Sc3ZnO (Cmcm) by DFT-r2SCAN => CIE L* 74, colour parameter a* -2, b* (CIELAB color) 9, chroma in the CIE L*a*b* colour space 9
double perovskite Sr2MgWO6 (I4/m, #87) by DFT-r2SCAN => magnetization M 0.0 μB per atom